DFT results

We ran GGA-PBEsol on orthorhombic ReTc [Pmma] and found that its resistivity at 300 K of a square wire 8 nm wide is 16.9 μΩ cm.

We ran GGA-PBEsol on tetragonal Zr2Cu [I4/mcm] and found that its resistivity at 300 K of a square wire 8 nm wide is 90.5 μΩ cm.

We ran GGA-PBEsol on HfH [R-3m] and found that its resistivity at 300 K of a square wire 8 nm wide is 46.0 μΩ cm.

When CaNiAsH2 [P-6m2] is calculated with GGA-PBEsol, the resistivity at 300 K of a square wire 8 nm wide is 29.8 μΩ cm.

When hexagonal TiRuB [P-62m] is calculated with GGA-PBEsol, the resistivity at 300 K of a square wire 8 nm wide is 54.0 μΩ cm.

We ran GGA-PBEsol on hexagonal ZrBeSi [P-6m2] and found that its resistivity at 300 K of a square wire 8 nm wide is 51.4 μΩ cm.

When La2CI [P63/mmc] is calculated with GGA-PBEsol, the resistivity at 300 K of a square wire 8 nm wide is 48.8 μΩ cm.

We ran GGA-PBEsol on tetragonal Pd5SnSi [P4/mmm] and found that its resistivity at 300 K of a square wire 8 nm wide is 45.4 μΩ cm.

We ran GGA-PBEsol on orthorhombic LiCa2Pd2 [Immm] and found that its resistivity at 300 K of a square wire 8 nm wide is 13.1 μΩ cm.

When tetragonal ditantalum silicide (Ta2Si) [I4/mcm] is calculated with GGA-PBEsol, the resistivity at 300 K of a square wire 8 nm wide is 39.9 μΩ cm.

When Heusler LiNi2Ge [Fm-3m] is calculated with GGA-PBEsol, the resistivity at 300 K of a square wire 8 nm wide is 19.1 μΩ cm.

When rhombohedral Ca2MgAg3 [R-3m] is calculated with GGA-PBEsol, the resistivity at 300 K of a square wire 8 nm wide is 23.3 μΩ cm.

We ran GGA-PBEsol on hexagonal Zr5Pb3Se [P6_3/mcm] and found that its resistivity at 300 K of a square wire 8 nm wide is 49.8 μΩ cm.

When trigonal Y3CS2 [P-3m1] is calculated with GGA-PBEsol, the resistivity at 300 K of a square wire 8 nm wide is 47.0 μΩ cm.

When orthorhombic Ba2Bi3 [Immm] is calculated with GGA-PBEsol, the resistivity at 300 K of a square wire 8 nm wide is 46.9 μΩ cm.

We ran GGA-PBEsol on D019 MoRh3 and found that its resistivity at 300 K of a square wire 8 nm wide is 24.4 μΩ cm.

We ran GGA-PBEsol on LaPtCd2 [Cmcm] and found that its resistivity at 300 K of a square wire 8 nm wide is 29.9 μΩ cm.

We ran GGA-PBEsol on YPt [Cmcm] and found that its resistivity at 300 K of a square wire 8 nm wide is 18.9 μΩ cm.

When cubic YScAl2 [Fm-3m] is calculated with GGA-PBEsol, the resistivity at 300 K of a square wire 8 nm wide is 57.4 μΩ cm.

When trigonal CaLu2BiPo2 [P-3m1] is calculated with GGA-PBEsol, the resistivity at 300 K of a square wire 8 nm wide is 53.5 μΩ cm.

We ran GGA-PBEsol on tetragonal LiPtH2 [P4/mmm] and found that its resistivity at 300 K of a square wire 8 nm wide is 8.3 μΩ cm.

We ran GGA-PBEsol on YCd2 [P6/mmm] and found that its resistivity at 300 K of a square wire 8 nm wide is 25.7 μΩ cm.

When rhombohedral Pa2AsP [R-3m] is calculated with GGA-PBEsol, the resistivity at 300 K of a square wire 8 nm wide is 30.4 μΩ cm.